Formula, Symmetry, Case, Theory, Result
C18H22NiO14, P-1, -, r2SCAN+rVV10, V/N 8.7 Å^3/atom
Rb4Cu2BiAs, Amm2, -, r2SCAN+rVV10, electron effective mass along a 0.25 m_0; c-axis electron effective mass 0.28 m_0; effective mass of electrons along the crystallographic b axis 0.37 m_0
KLiCrCl6, C2, -, r2SCAN+U+rVV10 shifted to the HSE06 gap, RI (long-wavelength limit) 2.29; ε_inf 5.27; real refractive index (589 nm) 1.57; zero-frequency electronic birefringence Δn(0) 0.527; Δn at 589 nm 1.260; lowest photon energy with direct absorption coefficient α_dir ≥ 1 μm⁻¹ 1.34 eV
BiB3O6, Pca21, -, r²SCAN, "rms displacement of O along the a axis at 298 K 0.065 Å; rms displacement u_rms of O along [010] at T = 298 K 0.068 Å; root mean square atomic displacement (O, ∥ c, 298 K) 0.065 Å"
orthorhombic Zr2NbB4, "Immm, #71", -, r²SCAN, V/N 11.6 Å^3/atom
tetragonal MnIr4Ge6, "I-42m, #121", same cell size and shape as MnCo4Ge6, r²SCAN, magnetic moment 0.41 μB per atom
CrTa2O6, P42/mnm, "(110) surface, ending in 3 O over Cr2Ta4O6", r²SCAN, displacement of surface oxygen atoms away from the middle of the slab -0.03 Å
monoclinic SrZn2Si2, "P2_1/m, #11", -, r²SCAN, unscreened plasma frequency 3.45 eV; root-mean-square Fermi velocity 7.91 ×10⁵ m/s; bulk resistivity × electron mean free path 37.2 ×10⁻¹⁶ Ω m²; lowest plasma frequency ω_p 1.43 eV; ħω_p (max) 4.96 eV; best-axis ρλ 20.4 ×10⁻¹⁶ Ω m²
orthorhombic AuAlTe2, "Ibam, #72", temperature: 300, "Boltzmann equation in PET-MAD, on a structure that the potential relaxed and DFT didn't", "average lattice thermal conductivity at 300 K from the Boltzmann transport equation with a machine-learned potential 1.18 W/m·K; κ_L along the highest-κ_L direction (BTE, MLIP, 300 K) 1.80 W/m·K; lowest directional lattice thermal conductivity at 300 K from the Boltzmann transport equation with a machine-learning interatomic potential 0.34 W/m·K; ratio of maximum to minimum directional lattice thermal conductivity at 300 K from the Boltzmann transport equation with a machine learning interatomic potential 5.28; directionally averaged lattice thermal conductivity κ_L of the isotopically pure crystal at 300 K from the phonon BTE with an ML potential 1.19 W/m·K; MLIP-predicted mean relative line width of the phonon modes at 300 K from the Peierls-Boltzmann equation 6.24 %"
Cu13Al2SnS16, Pmm2, -, r²SCAN, magnetic moment 0.00 μB per atom
orthorhombic K4AmP2S8, "Ibam, #72", -, r2SCAN+rVV10, calculated direct gap E_g^dir 0.94 eV; calculated band gap in the presence of spin-orbit coupling 0.57 eV
MAB phase Mo2AlB2, -, -, r²SCAN, EFG V_zz (Mo) -1.61 ×10²¹ V/m²; EFG asymmetry parameter η at the Mo site 0.72; magnitude of e²qQ/h at the Mo site 0.858 MHz; maximum molybdenum nuclear quadrupole resonance (NQR) frequency 0.238 MHz; EFG V_zz (Al) 0.43 ×10²¹ V/m²; EFG asymmetry parameter η at the Al site 0.55